Computed values

| Compound | Symmetry | Method | Result |
|---|---|---|---|
| monoclinic Na₂FeSnO₄ | P2/m, #10 | HSE | highest Fe on-site moment magnitude within atom-centered spheres 3.50 Bohr magnetons |
| Mg2CrSbO6 | P21/m | HSE | highest Cr on-site moment magnitude within atom-centered spheres 2.47 Bohr magnetons |
| monoclinic AgFe₂F₈ | C2/m, #12 | HSE | highest Fe on-site moment magnitude within atom-centered spheres 4.08 Bohr magnetons; highest Ag on-site moment magnitude within atom-centered spheres 0.61 Bohr magnetons |
| monoclinic Rb₅US₆ | C2/m, #12 | HSE | highest U on-site moment magnitude within atom-centered spheres 0.27 Bohr magnetons; highest S on-site moment magnitude within atom-centered spheres 0.23 Bohr magnetons |
| monoclinic KNpO₂(NO₃)₃ | C2/c, #15 | HSE | highest Np on-site moment magnitude within atom-centered spheres 0.78 Bohr magnetons |
| triclinic BaCrSn₂F₈ | P1̄, #2 | HSE | highest Cr on-site moment magnitude within atom-centered spheres 3.00 Bohr magnetons |
| monoclinic NiMnI₆ | C2/m, #12 | HSE | highest Mn on-site moment magnitude within atom-centered spheres 4.19 Bohr magnetons; highest Ni on-site moment magnitude within atom-centered spheres 1.51 Bohr magnetons; highest I on-site moment magnitude within atom-centered spheres 0.13 Bohr magnetons |
| monoclinic MnO(SeO₄) | C2/c, #15 | HSE | highest Mn on-site moment magnitude within atom-centered spheres 2.35 Bohr magnetons |
| LiBiCuO3 | P-1 | HSE | highest Cu on-site moment magnitude within atom-centered spheres 0.70 Bohr magnetons |
| MnTe2O5 | P42/nbc | HSE | highest Mn on-site moment magnitude within atom-centered spheres 4.39 Bohr magnetons |
| LiMnBr4 | P-1 | HSE | highest Mn on-site moment magnitude within atom-centered spheres 3.97 Bohr magnetons |
| monoclinic La₂CuMnO₆ | C2/m, #12 | HSE | highest Mn on-site moment magnitude within atom-centered spheres 2.68 Bohr magnetons; highest Cu on-site moment magnitude within atom-centered spheres 0.75 Bohr magnetons |
| monoclinic CaVBr₄ | C2/m, #12 | HSE | highest V on-site moment magnitude within atom-centered spheres 2.61 Bohr magnetons |
| monoclinic CrWO₄ | Pc, #7 | HSE | highest Cr on-site moment magnitude within atom-centered spheres 2.55 Bohr magnetons; highest W on-site moment magnitude within atom-centered spheres 0.40 Bohr magnetons |
| cubic Rb₂NaMnBr₆ | Fm3̄m, #225 | HSE | highest Mn on-site moment magnitude within atom-centered spheres 4.14 Bohr magnetons |
| cubic YCu₃Ni₄O₁₂ | Im3̄, #204 | HSE | highest Ni on-site moment magnitude within atom-centered spheres 1.13 Bohr magnetons; highest Cu on-site moment magnitude within atom-centered spheres 0.13 Bohr magnetons |